Simulation summary

When hexagonal TaSiC2 (space group No. 186) is calculated with DFT-PBEsol, the volume of the unit cell (Z = 2) is 97.79 Å³. When K2Mo3O10 (space group C2/c) is calculated with r2SCAN+D4, the volume of the unit cell is 956.4 Å³ and the number of atoms in the cell is 60. We ran DFT-PBE on antifluorite Mg2Si and found that its volume of the unit cell is 257.3 Å³ and its number of formula units Z is 4. When rhombohedral BaSrMgPd (space group No. 160) is calculated with MACE-MPA-0 (machine-learned potential), the volume of the unit cell (hexagonal axes) is 461.3 Å³ and the number of formula units Z is 3. We ran DFT-r2SCAN on D019 Co3Pt and found that its volume of the unit cell is 96.00 Å³ and its number of atoms in the cell is 8. When MoNi3 (space group Pm-3n) is calculated with DFT-PBEsol, the volume of the unit cell is 93.15 Å³, the number of atoms in the cell is 8 and the volume per atom is 11.64 Å³. When orthorhombic BaPbCu2S4 (space group No. 40) is calculated with DFT-r2SCAN, the volume of the unit cell (32 atoms) is 777.0 Å³. When tetragonal AgO4I (space group No. 121) is calculated with PBE+D3(BJ), the volume of the unit cell (12 atoms) is 194.1 Å³ and the volume per atom is 16.17 Å³. We ran r2SCAN+rVV10 on rhombohedral CsGaS2 (space group No. 166) and found that its volume of the unit cell (hexagonal axes, Z = 3) is 282.5 Å³. We ran DFT (LDA) on rhombohedral Cd5Sn3Se8 (space group No. 166) and found that its volume of the unit cell (hexagonal axes, Z = 3) is 1123 Å³ and its volume per atom is 23.39 Å³. We ran DFT-HSE06 on Al2GeS (space group Pna21) and found that its volume of the unit cell (16 atoms) is 351.4 Å³. When trigonal MnICl (space group No. 156) is calculated with r2SCAN+rVV10, the volume of the unit cell is 83.49 Å³ and the number of atoms in the cell is 3. We ran DFT-PBE on Ru (space group Fm-3m) and found that its volume of the unit cell is 55.28 Å³ and its number of atoms in the cell is 4. We ran DFT-r2SCAN on monoclinic Li3CrH4O (space group No. 8) and found that its volume of the unit cell (Z = 2) is 155.0 Å³. We ran DFT-HSE06 on SrBiAsS6 (space group P312) and found that its volume of the unit cell is 230.8 Å³ and its number of atoms in the cell is 9. When trigonal TiMoS2Te2 (space group No. 156) is calculated with rVV10, the volume of the unit cell (Z = 1) is 138.8 Å³. We ran DFT-r2SCAN on CsRbLiBi (space group P21/m) and found that its volume of the unit cell is 347.8 Å³ and its number of formula units Z is 2. When tetragonal Mn8Al (space group No. 139) is calculated with DFT-PBEsol, the volume of the unit cell (Z = 2) is 194.7 Å³ and the volume per atom is 10.81 Å³. When monoclinic Cs4AgAuBi2 (space group No. 12) is calculated with PBEsol+D3, the volume of the unit cell (16 atoms) is 629.7 Å³. We ran vdW-DF-cx on trigonal Ni12GaTe20Cl3 (space group No. 164) and found that its volume of the unit cell (72 atoms) is 1693 Å³. When rock-salt PrN (space group Fm-3m) is calculated with DFT-r2SCAN, the volume of the unit cell (Z = 4) is 142.0 Å³. When monoclinic Na4CaWN4 (space group No. 8) is calculated with DFT-r2SCAN, the volume of the unit cell (Z = 2) is 334.8 Å³. We ran DFT-HSE06 on hexagonal BeAl2O4 (space group No. 186) and found that its volume of the unit cell is 226.2 Å³, its number of atoms in the cell is 28 and its volume per atom is 8.080 Å³. When hexagonal MgNiAsCl (space group No. 187) is calculated with DFT-PBEsol, the volume of the unit cell is 82.29 Å³, the number of atoms in the cell is 4 and the volume per atom is 20.57 Å³.